First-principles data

Task: estimate the DFT (r2SCAN) result for Ag3PtPd4 (space group C2/m).
Answer: unit cell volume 251.8 Å³ and number of formula units Z 2